[the study of doping limits (r2SCAN, against HSE06's band edges)] BiCuO2 [P21/m]: n-type doping limit below the conduction-band bottom = 0.09 eV, p-type doping limit above the valence-band top = -0.01 eV
[the study of doping limits (r2SCAN+rVV10, against HSE06's band edges)] CsNdCdTe3 [Cmcm]: n-type doping limit below the conduction-band bottom = 0.24 eV, p-type doping limit above the valence-band top = 0.01 eV, lower doping limit = 0.01 eV
[the study of doping limits (r2SCAN, against HSE06's band edges)] Mg3BiSb [P3m1]: n-type doping limit below the conduction-band bottom = -0.38 eV
[the study of doping limits (r2SCAN, against HSE06's band edges)] chalcopyrite silver gallium sulfide: n-type doping limit below the conduction-band bottom = 0.62 eV, p-type doping limit above the valence-band top = -0.16 eV
[the study of doping limits (r2SCAN+rVV10, against HSE06's band edges)] MgCd2ZnTe4 [I-4]: n-type doping limit below the conduction-band bottom = 0.11 eV, p-type doping limit above the valence-band top = -0.04 eV, lower doping limit = -0.04 eV
[the study of doping limits (r2SCAN+rVV10, against HSE06's band edges)] Mg2HgZnSe4 [I-42m]: n-type doping limit below the conduction-band bottom = -0.06 eV, p-type doping limit above the valence-band top = 0.20 eV
[the study of doping limits (r2SCAN+rVV10, against HSE06's band edges)] Tl2CdGeTe4 [I-42m]: n-type doping limit below the conduction-band bottom = 0.01 eV, p-type doping limit above the valence-band top = -0.09 eV
[the study of doping limits (r2SCAN+rVV10, against HSE06's band edges)] C4H4O3N2 [P212121]: n-type doping limit below the conduction-band bottom = 0.46 eV
[the study of doping limits (r2SCAN, against HSE06's band edges)] Tb3Au3Sb4 [I-43d]: n-type doping limit below the conduction-band bottom = -0.21 eV, p-type doping limit above the valence-band top = -0.34 eV
[the study of doping limits (r2SCAN, against HSE06's band edges)] ZrSnO4 [Cmmm]: n-type doping limit below the conduction-band bottom = -0.54 eV, p-type doping limit above the valence-band top = 0.88 eV, lower doping limit = -0.54 eV
[the study of doping limits (r2SCAN+rVV10, against HSE06's band edges)] Ag2ZnSiTe4 [I-42m]: n-type doping limit below the conduction-band bottom = 0.71 eV, p-type doping limit above the valence-band top = -0.12 eV
[the study of doping limits (r2SCAN, against HSE06's band edges)] orthorhombic zinc germanium nitride: n-type doping limit below the conduction-band bottom = -0.01 eV, p-type doping limit above the valence-band top = 1.24 eV, lower doping limit = -0.01 eV
[the study of doping limits (r2SCAN+rVV10, against HSE06's band edges)] GeSb4Te6S [P-3m1]: n-type doping limit below the conduction-band bottom = 0.45 eV, p-type doping limit above the valence-band top = -0.04 eV
[the study of doping limits (r2SCAN, against HSE06's band edges)] NiAs-type barium oxide [P63/mmc]: n-type doping limit below the conduction-band bottom = -0.40 eV, p-type doping limit above the valence-band top = 0.14 eV